DFT results

According to r²SCAN+rVV10, C$_{24}$H$_{30}$Fe$_{4}$O$_{14}$ (P$\bar{1}$) has a ΔE to next VB (same spin) of 0.95 eV.

At the r²SCAN+rVV10 level, Th2NBr3 (C2/m) shows a ΔE to next VB (same spin) of 0.45 eV.

At the r2SCAN level, As1 Bi1 Cu2 O6 (Pnma) shows a ΔE to next VB (same spin) of 0.00 eV.

According to r²SCAN+rVV10, Br3 I1 Os1 (Cc) has a ΔE to next VB (same spin) of 0.00 eV.

According to r2SCAN, AgMg(SeO3)2 (C2/m) has a ΔE to next VB (same spin) of 0.29 eV.

According to r2SCAN, F8 La1 Li2 Pu1 (I$\bar{4}$) has a ΔE to next VB (same spin) of 0.32 eV.

At the r2SCAN level, Cu2 La4 Mo1 O12 Zn1 (C2/m) shows a ΔE to next VB (same spin) of 0.00 eV.

At the r²SCAN+rVV10 level, Cl6 Hg1 Rb1 U1 (P$\bar{3}$1c) shows a ΔE to next VB (same spin) of 0.01 eV.

According to r²SCAN+U, natalyite (NaVSi$_{2}$O$_{6}$) has a ΔE to next VB (same spin) of 0.01 eV.

According to r²SCAN+rVV10, Br6 Pa1 Pb1 (R$\bar{3}$) has a ΔE to next VB (same spin) of 1.93 eV and an energy separation between the spin-up and spin-down valence-band maxima of 1.92 eV.

According to r²SCAN+U, Ba2CoF6 (P-1) has a ΔE to next VB (same spin) of 0.09 eV and an energy separation between the spin-up and spin-down valence-band maxima of 0.00 eV.

According to r²SCAN+U, 6H-SrMnO3 (P63/mmc) has a ΔE to next VB (same spin) of 0.04 eV.

At the r2SCAN level, Na2 Rh2 S6 U1 (C2/m) shows a ΔE to next VB (same spin) of 0.00 eV.

At the r²SCAN+U level, Ca1 F6 Rb1 Ti1 (Imma) shows a ΔE to next VB (same spin) of 0.00 eV.

At the r²SCAN+rVV10 level, Ge1 Te6 V1 (C2/m) shows a ΔE to next VB (same spin) of 0.32 eV.

At the r²SCAN+rVV10 level, Ce1 Na2 Nd1 Se4 (P2/m) shows a ΔE to next VB (same spin) of 1.45 eV and an energy separation between the spin-up and spin-down valence-band maxima of 1.49 eV.